As1 La1 N1 Zn1 (11-20) (No. 186) (4.0 Å thin film) was studied in r2SCAN meta-GGA, where its surface energy σ equals 0.8 J/m². Ba1 Pd1 S3 Zr1 (No. 11) was studied in HSE06+SOC, where its electron effective mass equals 0.46 m₀. Within DD-RSH-CAM, In on Cd's site in CaAl2Si2-type BaCd2As2 (P-3m1) is found to have a charge-state transition level (0/+) referenced to the VBM of 1.04 eV and a donor ionization energy (0/+) of 0.00 eV. Cm<sub>2</sub>PoO<sub>2</sub> (No. 139) was studied in r2SCAN meta-GGA, where its max. atomic-sphere spin moment m<sub>s</sub> equals 6.36 Bohr magnetons. Within DFT (PBEsol), SrPbFeBiO6 (F-43m) (on the lattice of SrPbFeNbO6) is found to have a net spin moment of 0.3 Bohr magnetons per atom. Within r²SCAN+rVV10 with HSE06 band edges, HfSe<sub>3</sub>(001) (P2<sub>1</sub>/m) grown on CaTiO<sub>3</sub>(010) (Pnma), lattice match 3 is found to have a valence-band edge of HfSe<sub>3</sub> above that of CaTiO<sub>3</sub> of 1.64 eV and a conduction-band edge of HfSe<sub>3</sub> above that of CaTiO<sub>3</sub> of -1.46 eV. Ti3Mn2Ga (P4/mmm) was studied in r2SCAN meta-GGA, where its 3d-projected local density of states at the Fermi level per eV per titanium atom equals 0.46, its 3d-projected local density of states at the Fermi level per eV per manganese atom equals 0.41, its 4s-projected local density of states at the Fermi level per eV per gallium atom equals 0.006 and its 4p-projected local density of states at the Fermi level per eV per gallium atom equals 0.19. Within r2SCAN meta-GGA, the (01-12) surface of Ta3BC2 (P-3m1) is found to have a work function of 3.8 eV. vacancy-ordered double perovskite Cs<sub>2</sub>TeI<sub>6</sub> (110) was studied in r2SCAN meta-GGA, where its surface energy σ equals 0.1 J/m². Within r²SCAN with HSE06 band edges, Ni<sub>3</sub>Ge on top of AlAs(001) (remark: this method failed its lab check) is found to have an E<sub>c</sub> − E<sub>F</sub> at the interface of 1.07 eV and an E<sub>F</sub> − E<sub>v</sub> at the interface of 0.93 eV. Within r2SCAN meta-GGA, Ag4Se (I4/m) is found to have a 4d-projected local density of states at the Fermi level per eV per silver atom of 0.016 and a 4p-projected local density of states at the Fermi level per eV per selenium atom of 0.18. A vacancy–vacancy defect pair (V<sub>W</sub>–V<sub>Se</sub>) in 2H-WSe<sub>2</sub> was studied in HSE06 hybrid DFT (remark: a lower state of v_Se–v_W(-1) may be missing), where its acceptor ionization energy (-/0) equals 0.43 eV and its charge-state transition level (-/0) under the CBM equals 1.02 eV. Ge1 Pt1 Zr1 (No. 186) was studied in r2SCAN meta-GGA, where its formation energy from the elements equals -1.1 eV/atom. ordered Hf<sub>0.75</sub>Zr<sub>0.25</sub>Si (No. 6) was studied in r2SCAN meta-GGA, where its electronic density of states at the Fermi level N(E<sub>F</sub>) equals 0.20 per eV per atom. Within DFT (PBEsol), Mg2InN (P-3m1) is found to have a B<sub>0</sub> of 65 GPa. Within r2SCAN meta-GGA, Cs4 O17 Pa3 Si4 (No. 12) is found to have a current spin polarization of 100 %. Within PET-OMAD-S (machine-learned potential), C1 Ge2 Si4 Sn1 (No. 6) (+2% biaxial strain in (001), no Poisson relaxation) is found to have a frequency of the lowest Γ-point optical mode (negative values denote imaginary frequencies) of 65.93 cm-1. Within r2SCAN meta-GGA, Ru3Ni (Pmm2) (-0.75% biaxial strain in the (001) plane) is found to have a calculated E<sub>gap</sub> of 0.0 eV. Within DD-RSH-CAM, Be3 O4 Zn1 (No. 121) is found to have a calculated E<sub>gap</sub> of 8.2 eV. Within r2SCAN meta-GGA, NdCu2Ge2 (I4/mmm) is found to have a per-atom electron population of the occupied Ge(4p) states of 3.2 and a DOS-weighted average of E − E<sub>F</sub> over occupied Ge 4p states of -3.36 eV. CaWO<sub>4</sub>(001) (I4<sub>1</sub>/a) on a Ba<sub>3</sub>SiO<sub>5</sub>(001) (I4/mcm) substrate was studied in r²SCAN+rVV10, where its work of separation equals 0.85 J/m², its minimum interfacial distance equals 1.87 angstrom and its interface dipole potential step ΔV equals 2.86 eV. Within r²SCAN+rVV10, a self-trapped electron in Sc2GeSe4 (Fd-3m) (remark: no self-trapped carrier was found) is found to have an energy gain of the trapped state over the delocalized state of 0.00 eV. Silver-site strontium in Ag2 O9 Ti4 (No. 12) (on the 4i (0.06, 0, 0.16) site) was studied in r²SCAN with HSE06 band edges (remark: further charges may be stable), where its unpaired electron number in the q = +1 state equals 0.00 and its unpaired electron number in the q = 0 state equals 1. SrIr2As2 (I4/mmm) was studied in r2SCAN meta-GGA, where its a equals 4.052 angstrom, its length of lattice vector c equals 12.28 angstrom, its mass density equals 10.24 g/cm^3 and its mean nearest-neighbour distance equals 2.632 angstrom.